{"formula": "SnSi₃Ge₄", "sg": "Amm2", "xc": "PBE", "unit cell volume [Å³]": 381.2, "number of formula units Z": 2}
{"formula": "Ru2ZnO6", "sg": "P42/mnm", "xc": "PBEsol", "unit cell volume (Z = 2) [Å³]": 187.4, "volume per atom [Å³]": 10.41}
{"formula": "V6GaN", "sg": "R-3", "xc": "MACE-MPA-0 (machine-learned potential)", "unit cell volume (hexagonal axes) [Å³]": 306.6, "number of formula units Z": 3}
{"formula": "ThP2C", "sg": "R-3m", "xc": "MACE-MPA-0 (machine-learned potential)", "unit cell volume (hexagonal axes) [Å³]": 601.1, "number of atoms in the cell": 36, "volume per atom [Å³]": 16.70}
{"formula": "CaHF (calcium fluoride hydride)", "sg": "P4₂22", "xc": "r²SCAN", "unit cell volume (Z = 4) [Å³]": 160.8}
{"formula": "Zr2TiO6", "sg": "I4/mmm", "xc": "r²SCAN", "unit cell volume [Å³]": 187.9, "number of atoms in the cell": 18}
{"formula": "Ti₂N (dititanium nitride)", "sg": "P3̄m1", "xc": "HSE06", "unit cell volume (Z = 1) [Å³]": 36.50, "volume per atom [Å³]": 12.17}
{"formula": "FeCo₂Si", "sg": "Fm3̄m", "xc": "PBEsol", "unit cell volume (Z = 4) [Å³]": 170.5}
{"formula": "TiZn7", "sg": "Fm-3m", "xc": "r²SCAN", "unit cell volume [Å³]": 468.5, "number of atoms in the cell": 32, "volume per atom [Å³]": 14.64}
{"formula": "CdZn₃STe₃", "sg": "Amm2", "xc": "r²SCAN", "unit cell volume [Å³]": 443.2, "number of formula units Z": 2, "volume per atom [Å³]": 27.70}
{"formula": "MnFePd₆", "sg": "Fm3̄m", "xc": "CHGNet 0.3.0 (machine-learned potential)", "unit cell volume (Z = 4) [Å³]": 477.0}
{"formula": "ThSiPO₂N₃", "sg": "P2₁/c", "xc": "r²SCAN", "unit cell volume (Z = 4) [Å³]": 393.3, "volume per atom [Å³]": 12.29}
{"formula": "Pd₁₂Ag₃Ge", "sg": "P4/mmm", "xc": "r²SCAN", "unit cell volume [Å³]": 244.5, "number of atoms in the cell": 16}
{"formula": "ordered In₀.₅Ga₀.₅P", "sg": "Pmn2₁", "xc": "MACE-MPA-0+D3(BJ) (machine-learned potential)", "unit cell volume [Å³]": 183.8, "number of atoms in the cell": 8}
{"formula": "Ce₂Ti₂O₅S₂", "sg": "I4/mmm", "xc": "r²SCAN", "unit cell volume [Å³]": 347.6, "number of formula units Z": 2}
{"formula": "wurtzite-kesterite copper zinc silicon selenide", "xc": "r2SCAN+rVV10", "unit cell volume [Å³]": 333.8, "number of formula units Z": 2, "volume per atom [Å³]": 20.86}
{"formula": "MnAu₂Zn", "sg": "Fm3̄m", "xc": "r²SCAN", "unit cell volume [Å³]": 256.5, "number of atoms in the cell": 16}
{"formula": "LiSn₂F₉", "sg": "P3̄c1", "xc": "r²SCAN", "unit cell volume (24 atoms) [Å³]": 309.6}
{"formula": "Cs2MnCl6", "sg": "Fm-3m", "xc": "r2SCAN+U", "unit cell volume [Å³]": 1093, "number of atoms in the cell": 36}
{"formula": "YRhSi", "sg": "Pnma", "xc": "r²SCAN", "unit cell volume (12 atoms) [Å³]": 215.9, "volume per atom [Å³]": 17.99}
{"formula": "ScZrP", "sg": "Pnma", "xc": "PBEsol", "unit cell volume [Å³]": 211.8, "number of atoms in the cell": 12, "volume per atom [Å³]": 17.65}
{"formula": "CaYPTe", "sg": "R3m", "xc": "LDA", "unit cell volume (hexagonal axes, 12 atoms) [Å³]": 307.1}
{"formula": "CsKSn₂O₃", "sg": "R32", "xc": "r2SCAN+rVV10", "unit cell volume (hexagonal axes) [Å³]": 495.0, "number of atoms in the cell": 21}
{"formula": "In₂SnTeO₈", "sg": "Cmmm", "xc": "SCAN+rVV10", "unit cell volume (Z = 2) [Å³]": 295.6, "volume per atom [Å³]": 12.32}
{"formula": "Mg₆CuSb", "sg": "Amm2", "xc": "r²SCAN", "unit cell volume [Å³]": 340.3, "number of atoms in the cell": 16}
{"formula": "Ba₂BiTaO₆", "sg": "P4/mmm", "xc": "r²SCAN", "unit cell volume [Å³]": 158.8, "number of formula units Z": 1, "volume per atom [Å³]": 15.88}
{"formula": "ordered In₀.₅Al₀.₅S", "sg": "C2", "xc": "LDA", "unit cell volume (16 atoms) [Å³]": 371.3, "volume per atom [Å³]": 23.21}
{"formula": "ZnGa2O4", "sg": "Imma", "xc": "r2SCAN+U", "unit cell volume [Å³]": 287.3, "number of atoms in the cell": 28}
{"formula": "ZnGaAlS2O2", "sg": "C2", "xc": "SevenNet-0 (machine-learned potential)", "unit cell volume [Å³]": 239.9, "number of formula units Z": 2}
{"formula": "Al₂B₃P₄As", "sg": "Cm", "xc": "PBEsol", "remark": "doubtful: it relaxed to a cell whose proportions differ from the given one's by over 8%", "unit cell volume [Å³]": 301.3, "number of atoms in the cell": 20, "volume per atom [Å³]": 15.07}
{"formula": "PtTe₂ (platinum ditelluride)", "sg": "P3̄m1", "xc": "rev-vdW-DF2", "unit cell volume [Å³]": 77.91, "number of atoms in the cell": 3}
{"formula": "Nb (columbium)", "xc": "CHGNet 0.3.0 (machine-learned potential)", "unit cell volume (2 atoms) [Å³]": 36.93}